First-principles data

r²SCAN+rVV10 gives K3CePu2Se6 (C2/m) an electron mass (along b) of 10 m_e and an electron mass (at 2° from a) of 14 m_e.